Computed values

r2SCAN meta-GGA run on Cu₂MgCaGe₂ [No. 164] finished: bulk modulus K = 75 GPa
r2SCAN meta-GGA run on GaMn₂MgGe₂ [No. 99] finished: formation energy per atom = -0.17 eV per atom
r2SCAN+rVV10 with HSE06 band edges run on BeO(0001)B (P6₃mc)/Ba₃P₂O₈(0001) (R3̄m), fit 2 finished: valence band offset ΔE_v (positive if lower in Ba₃P₂O₈) = -0.888 eV, conduction band offset ΔE_c (positive if lower in Ba₃P₂O₈) = 1.65 eV
r2SCAN and r2SCAN+rVV10 run on strontium indium sulfide [No. 70] finished: highest polar LO phonon frequency = 364 cm⁻¹
r2SCAN meta-GGA run on Al₅P₃As₂ [No. 160] finished: formation energy per atom = -0.69 eV per atom
r2SCAN meta-GGA run on Mg₃Y₂La₃ [No. 71] finished: mean Bader effective charge Q_B of La = 0.58 e, mean Bader effective charge Q_B of Mg = -0.72 e
r2SCAN with HSE06 band edges run on Zn₂NaRbP₂ [No. 164], Na_{Zn} defect (remark: further charges may be stable) finished: number of unpaired electrons per defect of charge 0 = 1, number of unpaired electrons per defect of charge -1 = 0.00
r2SCAN meta-GGA run on GaNbPt₂ [No. 194] finished: bare intraband plasma frequency ħω_p = 2.46 eV, lowest principal unscreened plasma frequency = 2.11 eV, energy of the lowest-lying plasmon = 14.41 eV, solar absorptance of an opaque sample = 50 %, light transmittance τ_v of a 10 nm layer = 16 %, energy width ΔE of the hyperbolic window = 0.00 eV
r2SCAN+U run on CrCoF₆ [No. 2] finished: m(Co) = 3.14 μB, m(Cr) = -2.32 μB
r2SCAN+rVV10 with HSE06 band edges run on Sn₂Cd₂AsP₃ [No. 5], In_{Cd} defect, at the chemical potential limit most favorable to the defect finished: formation energy in the +1 charge state with the Fermi level at the valence band maximum = -0.55 eV, formation energy in the 0 charge state with the Fermi level at the valence band maximum = 0.41 eV
the Boltzmann equation for a metal (on r2SCAN's electron-phonon coupling, with PBEsol's spin-orbit correction) run on Sc₃PbTe₆ [No. 12], spin-orbit: if heavy finished: intrinsic (phonon-limited) resistivity ρ_e-ph at T = 300 K (r²SCAN plus SOC correction, if any) = 69.00 μΩ·cm, phonon-limited resistivity at 300 K along the most conductive direction (r2SCAN, with any spin-orbit correction) = 46.43 μΩ·cm, maximum-to-minimum directional resistivity ratio from r2SCAN with any spin-orbit coupling correction = 31.54, electron mean free path λ at 300 K (r2SCAN, with any SOC correction) = 8.0 nm, electron transport relaxation time τ_tr at 300 K (Drude model, r2SCAN, incl. any SOC correction) = 18.5 fs, ρ(300 K) for 8 nm × 8 nm wire (r2SCAN, SOC-corrected where applicable) = 75.1 μΩ·cm
r2SCAN meta-GGA run on LaNaP₂O₇ [No. 62] (remark: has imaginary modes; without LO-TO splitting) finished: ω_max(Γ) = 1228 cm⁻¹
DFT (PBEsol) run on Sr₄Ba₃O₇ [No. 71] finished: average volume per atom = 18.5 A^3/atom
r2SCAN+D3(BJ) run on BiSc₂LiO₆ [No. 146] (remark: doubtful) finished: hole conductivity effective mass (directional harmonic mean) = 5.985 mₑ
r2SCAN meta-GGA run on Ni₄Sb₃Se₅ [No. 146] finished: density of states at the Fermi energy including spin-orbit interaction = 0.51 per eV per atom
r2SCAN meta-GGA run on Hf4RuZn3 [P4/mmm] finished: imaginary part of the interband dielectric function at 3 eV = 15, imaginary part of the interband dielectric function at 5 eV = 10
r2SCAN+rVV10 run on C₂H₃CuO₂ [No. 11] finished: Cu 3d electron count per atom (filled states) = 9.7, normalized first moment of the occupied Cu 3d projected density of states about the VBM = -1.69 eV, H 1s electron count per atom (filled states) = 0.6, normalized first moment of the occupied H 1s projected density of states about the VBM = -7.14 eV, C 2p electron count per atom (filled states) = 2.5, normalized first moment of the occupied C 2p projected density of states about the VBM = -7.42 eV
r2SCAN shifted to the HSE06 gap+SOC run on Zn₂CdMgTe₄ [No. 121] finished: calculated energy difference ΔE (absorption onset minus band gap) = 0.15 eV, direct absorption onset at α = 10 μm⁻¹ = 3.05 eV, α_dir(589 nm) = 0.75 per μm, ideal PCE at 0.5 μm absorber thickness (direct transitions only) = 19.5 %
r2SCAN meta-GGA run on AlCu₂Eu [No. 166] (remark: without LO-TO splitting) finished: ω_max(Γ) = 334 cm⁻¹
a dielectric-dependent hybrid+SOC run on interface of PbTiO₃ with AgSbO₃ (substrate: SrTiO₃(001)) finished: valence band offset ΔE_v (positive if lower in AgSbO₃) = 0.506 eV, calculated energy gap of PbTiO₃ = 2.410 eV, calculated energy gap of AgSbO₃ = 0.999 eV
r2SCAN meta-GGA run on PrPt2 [Fd-3m], (331) surface finished: vacuum work function = 3.43 eV
r2SCAN meta-GGA run on SnGaZn₄ [No. 216] finished: g(E_F) = 0.33 per eV per atom
r2SCAN meta-GGA run on Ga₂Cu₂Se₃S [No. 5], for T = 600 K finished: cubic-to-harmonic force ratio in percent at classical thermal displacements = 30, percentage contribution of four-phonon processes to the scattering of heat-carrying phonons = 22, 100 × κ_C/(κ_P + κ_C) = 5
Meep, on r2SCAN with the gap of HSE06 run on CaMgSi [Pnma] finished: extinction ratio of the wire-grid polariser at a wavelength of 365 nm = 34.0 dB, wire-grid transmission for the passed polarisation at 365 nm = 67 %
DFT-LDA run on InSc₂YN₄ [No. 10] finished: calculated minimum direct band gap = 0.699 eV
DFT (PBEsol) run on Pt₃HfSc₂ [No. 71] finished: formation energy per atom = -1.17 eV per atom
MACE-MPA-0 (machine-learned potential) run on AlSc₃N [No. 194] finished: bulk modulus K = 74 GPa
r2SCAN meta-GGA run on RuLa₃Ca [No. 1] finished: g(E_F) = 0.98 per eV per atom
r2SCAN+rVV10 run on SnHfNa₂Te₄ [No. 10] finished: g(E_F) = 0.040 per eV per atom
r2SCAN meta-GGA run on GaRhCoTa [No. 216] finished: intraband plasma frequency = 1.44 eV, root-mean-square Fermi velocity = 2.75 ×10⁵ m/s, figure of merit ρ_0λ = 65.9 ×10⁻¹⁶ Ω m², transport spin polarization P_t = 100 %
r2SCAN meta-GGA run on Co₂ErB₂ [No. 139] finished: mean Bader atomic volume of erbium = 13.9 Å3, mean Bader atomic volume of cobalt = 11.0 Å3, mean Bader atomic volume of boron = 10.5 Å3
r2SCAN meta-GGA run on Cu2ZnSiTe2S2 [Fmm2] finished: mass-specific isochoric heat capacity at 298 K = 0.340 J/g·K